Calculated properties

compound  symmetry  case  method  remark  result
Ba3InSe4Cl(1 1 2) surface  #140  top layer a half-occupied layer of In2Cl2, then Se  r²SCAN+rVV10  -  half the trace of the surface stress tensor (tensile positive) 0.3 N/m
crystalline Ir3Cu–a-HfO2 interface, interfacial oxygen 2 nm⁻²  -  -  r²SCAN  a learned potential made the glass  Φm,vac (separated metal slab) 5.739 eV; unrelaxed work of adhesion 1.431 J m-2
Mg5In5Sn2 intermetallic  #12  -  r²SCAN  -  modulus of rigidity 14.2 GPa; Young's modulus 38.7 GPa; ν 0.36; D_calc 5.46 g/cm^3; bulk modulus under hydrostatic loading 47.2 GPa; universal anisotropy index A^U 0.38
Ti2NbC2Si  P63mc  -  PBEsol  -  bulk modulus K 214 GPa
GaAl3SbAs3  #160  -1.2% [1-100] uniaxial strain  r²SCAN  -  strain-induced change in total energy 1.219 meV per atom; uniaxial stress (+ tensile, − compressive) -1.334 GPa
Mg2Pt5Ga intermetallic  #55  -  r²SCAN  -  reflectance at a wavelength of 450 nm 62 %; reflectance at a wavelength of 550 nm 68 %; reflectance at a wavelength of 633 nm 67 %; reflectance at a wavelength of 650 nm 67 %
Mg3CdS4 (magnesium cadmium sulfide)  #215  -2.25% [001] uniaxial strain  HSE06  -  calculated energy band gap 3.71 eV
MnGaBr2F  #123  -  r²SCAN+U  -  in-plane (ab) hole effective mass 0.63 m0; effective hole mass along the crystallographic c axis 0.53 m0
W3MoSe6S2  #156  T = 600 K  r²SCAN+rVV10  -  lattice thermal conductivity (kL) 23 W/(m·K); lattice thermal conductivity without isotope scattering 25 W/(m·K); lattice thermal conductivity including grain-boundary scattering (100 nm grains) 12 W/(m·K); lattice thermal diffusivity αL 11 mm²/s; constant-volume heat capacity 2.02 MJ/(m³ K); heat-capacity-weighted anharmonic phonon linewidth as a percentage of frequency 0.48
P4/nmm BiOCl(001) on R-3m CdCl2(0001)  -  -  r²SCAN+rVV10 with HSE06 band edges  -  valence band offset (BiOCl relative to CdCl2) 0.549 eV; conduction band offset (BiOCl relative to CdCl2) -0.949 eV
CaPdO3 (calcium palladium oxide)  #148  -  r²SCAN  -  energy above the ground-state hull 70 meV per atom; cohesive energy per atom 4.56 eV atom⁻¹; D_calc 5.15 g/cm^3
amorphous Ca0.9Hf0.1O1.1 on GaN  -  -  dielectric-dependent PBE0  a learned potential made the glass  calculated Eg of the dielectric 4.914 eV
Rb5TlCl6 (rubidium thallium chloride)  #12  -  r²SCAN+rVV10  -  energy above the ground-state hull 10 meV per atom; cohesive energy per atom 3.29 eV atom⁻¹; D_calc 3.38 g/cm^3; spin-orbit-corrected formation energy per atom -2.079 eV atom⁻¹
BaZn5Ga7 intermetallic  #44  -  r²SCAN  -  unscreened free-carrier plasma energy ħω_p 6.18 eV; minimum unscreened plasma energy over polarizations 5.88 eV; lowest plasmon excitation energy 12.46 eV; localized surface plasmon resonance quality factor −ε1/ε2 at 633 nm 1.1; fraction of incident sunlight absorbed by an opaque specimen 18 %; visible transmittance T_vis at a film thickness of 10 nm 11 %
In7GaSe6S2  #6  -  rVV10  -  calculated ε(lowest unoccupied) − ε(highest occupied) 0.089 eV
HfTa2Ga2  P4/mbm  -  r²SCAN  -  Ga 4p orbital occupancy per atom 2.4; normalized first moment of the occupied Ga 4p projected density of states about EF -3.04 eV
Ce2Sc2Si2C  I4/mmm  -  r²SCAN  -  electric field gradient (EFG) Vzz at carbon nuclei 0.60 ×10²¹ V/m²; EFG asymmetry parameter η at the C site 0.00
La5RuGe2  Pbam  -  r²SCAN  -  electric field gradient (EFG) Vzz at ruthenium nuclei 13.8 ×10²¹ V/m²; EFG asymmetry parameter η at the Ru site 0.60; abs(CQ) for Ru 154 MHz; max. NQR freq. (Ru) 43.5 MHz; electric field gradient (EFG) Vzz at germanium nuclei 3.35 ×10²¹ V/m²; EFG asymmetry parameter η at the Ge site 0.11
NaNb3O8  C2/c  -  PBEsol  -  mean high-frequency relative permittivity 5.483; direction-averaged n(0) 2.341
BaNpO3  Pm-3m  -  HSE06  doubtful  density of states within about 0.2 eV of the Fermi energy 0.594 states/eV per atom; spin polarization ratio near the Fermi energy 100 %
C8H20N2O2S  #15  -  r²SCAN+rVV10  -  C 2p orbital occupancy per atom 3.1; occupied C 2p band center relative to the valence band maximum -3.98 eV; H 1s orbital occupancy per atom 0.7; occupied H 1s band center relative to the valence band maximum -4.84 eV; O 2p orbital occupancy per atom 4.8; occupied O 2p band center relative to the valence band maximum -3.23 eV
K3Ta3O6(BO3)2  #189  mobile electrons  r²SCAN + spin-orbit coupling  -  max. power factor/τ (Seebeck magnitude ≥ 100 μV/K, T = 300 K) 3.6 ×10¹⁰ W/(m K² s)
SrLaAu3  Cmcm  (101) surface  r²SCAN  -  surface energy 0.74 J m-2
Ni14ZnAl  Amm2  -  r²SCAN  -  ρλ figure of merit along the worst transport axis 11.4 ×10⁻¹⁶ Ω m²; current spin polarization 51 %